{"compound": "SrLa3Mn3CrO12", "space_group": "#146", "system": "calculated at 600 K", "method": "r²SCAN+U", "κ_L ∥ a (within one 100 nm grain) [W/mK]": 1.5, "lattice thermal conductivity along the b axis within a single 100 nm grain [W/mK]": 1.5, "κ_L along c in a single 100 nm grain [W/mK]": 1.5}
{"compound": "ZnIn4P4S", "space_group": "R3m", "system": "at 600 K", "method": "r²SCAN+rVV10", "κ_L ∥ a (within one 100 nm grain) [W/mK]": 3.1, "lattice thermal conductivity along the b axis within a single 100 nm grain [W/mK]": 3.1, "κ_L along c in a single 100 nm grain [W/mK]": 2.3}
{"compound": "NbSe3", "space_group": "P21/m", "system": "at 600 K", "method": "r²SCAN+rVV10", "remark": "metallic, and in good metals electrons carry most of the heat; by PBEsol, their part is 2.9 W/(m K) at 300 K; the lattice part leaves out scattering by electrons, so may be too high", "κ_L ∥ a (within one 100 nm grain) [W/mK]": 0.40, "lattice thermal conductivity along the b axis within a single 100 nm grain [W/mK]": 3.4, "κ_L along c in a single 100 nm grain [W/mK]": 0.70}
{"compound": "sodium cadmium aluminum fluoride (NaCdAlF6)", "space_group": "#62", "system": "calculated at 300 K", "method": "DFT (r2SCAN)", "κ_L ∥ a (within one 100 nm grain) [W/mK]": 1.2, "lattice thermal conductivity along the b axis within a single 100 nm grain [W/mK]": 2.9, "κ_L along c in a single 100 nm grain [W/mK]": 1.1}
{"compound": "calcium lanthanum fluoride (CaLa2F8)", "space_group": "#12", "system": "calculated at 300 K", "method": "DFT (r2SCAN)", "κ_L ∥ a (within one 100 nm grain) [W/mK]": 1.5, "lattice thermal conductivity along the b axis within a single 100 nm grain [W/mK]": 2.1, "κ_L along c in a single 100 nm grain [W/mK]": 1.7}
{"compound": "Ca5Te4Se", "space_group": "Immm", "system": "at 300 K", "method": "r²SCAN+rVV10", "κ_L ∥ a (within one 100 nm grain) [W/mK]": 3.9, "lattice thermal conductivity along the b axis within a single 100 nm grain [W/mK]": 4.7, "κ_L along c in a single 100 nm grain [W/mK]": 2.7}
{"compound": "LaTaN3", "space_group": "Cm", "system": "at 300 K", "method": "DFT (r2SCAN)", "κ_L ∥ a (within one 100 nm grain) [W/mK]": 3.6, "lattice thermal conductivity along the b axis within a single 100 nm grain [W/mK]": 7.0, "κ_L along c in a single 100 nm grain [W/mK]": 3.4}
{"compound": "CaGeF", "space_group": "#166", "system": "calculated at 600 K", "method": "DFT (r2SCAN)", "κ_L ∥ a (within one 100 nm grain) [W/mK]": 1.8, "lattice thermal conductivity along the b axis within a single 100 nm grain [W/mK]": 1.8, "κ_L along c in a single 100 nm grain [W/mK]": 1.6}
{"compound": "Sr-åkermanite (Sr2MgSi2O7)", "system": "calculated at 300 K", "method": "DFT (r2SCAN)", "κ_L ∥ a (within one 100 nm grain) [W/mK]": 2.4, "lattice thermal conductivity along the b axis within a single 100 nm grain [W/mK]": 2.4, "κ_L along c in a single 100 nm grain [W/mK]": 1.7}
{"compound": "MgCuP", "space_group": "Pnma", "system": "at 300 K", "method": "DFT (r2SCAN)", "κ_L ∥ a (within one 100 nm grain) [W/mK]": 1.9, "lattice thermal conductivity along the b axis within a single 100 nm grain [W/mK]": 2.0, "κ_L along c in a single 100 nm grain [W/mK]": 1.8}
{"compound": "CaPdP2O7", "space_group": "#74", "system": "calculated at 600 K", "method": "DFT (r2SCAN)", "κ_L ∥ a (within one 100 nm grain) [W/mK]": 1.9, "lattice thermal conductivity along the b axis within a single 100 nm grain [W/mK]": 1.7, "κ_L along c in a single 100 nm grain [W/mK]": 1.9}
{"compound": "barium gold phosphide (BaAu2P4)", "space_group": "#70", "system": "calculated at 300 K", "method": "DFT (r2SCAN)", "κ_L ∥ a (within one 100 nm grain) [W/mK]": 3.8, "lattice thermal conductivity along the b axis within a single 100 nm grain [W/mK]": 3.9, "κ_L along c in a single 100 nm grain [W/mK]": 0.48}
{"compound": "ordered Sc2Te2.5Se0.5", "space_group": "#12", "system": "calculated at 600 K", "method": "r²SCAN+rVV10", "κ_L ∥ a (within one 100 nm grain) [W/mK]": 0.92, "lattice thermal conductivity along the b axis within a single 100 nm grain [W/mK]": 1.7, "κ_L along c in a single 100 nm grain [W/mK]": 0.70}
{"compound": "BaGeSe2", "space_group": "Pmc21", "system": "at 600 K", "method": "r²SCAN+rVV10", "κ_L ∥ a (within one 100 nm grain) [W/mK]": 1.1, "lattice thermal conductivity along the b axis within a single 100 nm grain [W/mK]": 0.78, "κ_L along c in a single 100 nm grain [W/mK]": 0.72}
{"compound": "K3LiIrO4", "space_group": "C2/c", "system": "at 300 K", "method": "DFT (r2SCAN)", "κ_L ∥ a (within one 100 nm grain) [W/mK]": 1.8, "lattice thermal conductivity along the b axis within a single 100 nm grain [W/mK]": 0.90, "κ_L along c in a single 100 nm grain [W/mK]": 1.3}
{"compound": "calcium iridium oxide (Ca3IrO6)", "space_group": "#14", "system": "calculated at 300 K", "method": "DFT (r2SCAN)", "κ_L ∥ a (within one 100 nm grain) [W/mK]": 2.2, "lattice thermal conductivity along the b axis within a single 100 nm grain [W/mK]": 2.4, "κ_L along c in a single 100 nm grain [W/mK]": 2.5}
{"compound": "barium manganese scandium oxide (Ba4Mn3ScO12)", "space_group": "#166", "system": "calculated at 600 K", "method": "r²SCAN+U", "κ_L ∥ a (within one 100 nm grain) [W/mK]": 1.7, "lattice thermal conductivity along the b axis within a single 100 nm grain [W/mK]": 1.7, "κ_L along c in a single 100 nm grain [W/mK]": 2.1}
{"compound": "Ba2Co2ClF7", "space_group": "#11", "system": "calculated at 300 K", "method": "r²SCAN+U", "κ_L ∥ a (within one 100 nm grain) [W/mK]": 0.81, "lattice thermal conductivity along the b axis within a single 100 nm grain [W/mK]": 1.4, "κ_L along c in a single 100 nm grain [W/mK]": 0.94}
{"compound": "BaSbBr", "space_group": "#11", "system": "calculated at 300 K", "method": "r²SCAN+rVV10", "remark": "metallic, and in good metals electrons carry most of the heat; the lattice part leaves out scattering by electrons, so may be too high", "κ_L ∥ a (within one 100 nm grain) [W/mK]": 2.4, "lattice thermal conductivity along the b axis within a single 100 nm grain [W/mK]": 2.9, "κ_L along c in a single 100 nm grain [W/mK]": 1.5}
{"compound": "iron chloride (FeCl3)", "space_group": "#149", "system": "calculated at 300 K", "method": "r²SCAN+U+rVV10", "κ_L ∥ a (within one 100 nm grain) [W/mK]": 3.5, "lattice thermal conductivity along the b axis within a single 100 nm grain [W/mK]": 3.5, "κ_L along c in a single 100 nm grain [W/mK]": 0.65}
{"compound": "Cu2CdSnTe2Se2", "space_group": "#42", "system": "calculated at 300 K", "method": "r²SCAN+rVV10", "κ_L ∥ a (within one 100 nm grain) [W/mK]": 2.4, "lattice thermal conductivity along the b axis within a single 100 nm grain [W/mK]": 2.2, "κ_L along c in a single 100 nm grain [W/mK]": 1.5}
{"compound": "Sr2Ca2P2O", "space_group": "I4/mmm", "system": "at 300 K", "method": "DFT (r2SCAN)", "κ_L ∥ a (within one 100 nm grain) [W/mK]": 3.0, "lattice thermal conductivity along the b axis within a single 100 nm grain [W/mK]": 3.0, "κ_L along c in a single 100 nm grain [W/mK]": 2.1}
{"compound": "ordered Sr0.5Ca0.5Te", "space_group": "#123", "system": "calculated at 600 K", "method": "r²SCAN+rVV10", "κ_L ∥ a (within one 100 nm grain) [W/mK]": 2.6, "lattice thermal conductivity along the b axis within a single 100 nm grain [W/mK]": 2.6, "κ_L along c in a single 100 nm grain [W/mK]": 2.4}
{"compound": "tavorite-type LiCo(SO4)F", "system": "calculated at 600 K", "method": "r²SCAN+U", "κ_L ∥ a (within one 100 nm grain) [W/mK]": 1.6, "lattice thermal conductivity along the b axis within a single 100 nm grain [W/mK]": 1.8, "κ_L along c in a single 100 nm grain [W/mK]": 1.5}
{"compound": "calcium magnesium manganese sulfide (CaMg2MnS4)", "space_group": "#139", "system": "calculated at 300 K", "method": "DFT (r2SCAN)", "κ_L ∥ a (within one 100 nm grain) [W/mK]": 2.6, "lattice thermal conductivity along the b axis within a single 100 nm grain [W/mK]": 2.6, "κ_L along c in a single 100 nm grain [W/mK]": 2.3}
{"compound": "SrSi7N10", "space_group": "Pc", "system": "at 600 K", "method": "DFT (r2SCAN)", "κ_L ∥ a (within one 100 nm grain) [W/mK]": 2.5, "lattice thermal conductivity along the b axis within a single 100 nm grain [W/mK]": 2.5, "κ_L along c in a single 100 nm grain [W/mK]": 3.3}
{"compound": "francium titanium oxide (Fr2Ti2O5)", "space_group": "#12", "system": "calculated at 300 K", "method": "r²SCAN+U", "κ_L ∥ a (within one 100 nm grain) [W/mK]": 2.3, "lattice thermal conductivity along the b axis within a single 100 nm grain [W/mK]": 3.3, "κ_L along c in a single 100 nm grain [W/mK]": 1.0}
{"compound": "Li5ReN4", "space_group": "Pmmn", "system": "at 300 K", "method": "DFT (r2SCAN)", "κ_L ∥ a (within one 100 nm grain) [W/mK]": 5.2, "lattice thermal conductivity along the b axis within a single 100 nm grain [W/mK]": 5.3, "κ_L along c in a single 100 nm grain [W/mK]": 4.6}
{"compound": "lanthanum cobalt hafnium oxide (La2CoHfO6)", "space_group": "#14", "system": "calculated at 600 K", "method": "r²SCAN+U", "κ_L ∥ a (within one 100 nm grain) [W/mK]": 1.9, "lattice thermal conductivity along the b axis within a single 100 nm grain [W/mK]": 1.6, "κ_L along c in a single 100 nm grain [W/mK]": 1.8}
{"compound": "MgBeS2", "space_group": "Cm", "system": "at 600 K", "method": "DFT (r2SCAN)", "κ_L ∥ a (within one 100 nm grain) [W/mK]": 5.2, "lattice thermal conductivity along the b axis within a single 100 nm grain [W/mK]": 8.6, "κ_L along c in a single 100 nm grain [W/mK]": 6.0}
{"compound": "rubidium gadolinium selenide (RbGdSe2)", "space_group": "#166", "system": "calculated at 600 K", "method": "r²SCAN+rVV10", "κ_L ∥ a (within one 100 nm grain) [W/mK]": 1.7, "lattice thermal conductivity along the b axis within a single 100 nm grain [W/mK]": 1.7, "κ_L along c in a single 100 nm grain [W/mK]": 0.88}
{"compound": "YCuS2", "space_group": "P3m1", "system": "at 300 K", "method": "DFT (r2SCAN)", "κ_L ∥ a (within one 100 nm grain) [W/mK]": 2.3, "lattice thermal conductivity along the b axis within a single 100 nm grain [W/mK]": 2.3, "κ_L along c in a single 100 nm grain [W/mK]": 1.5}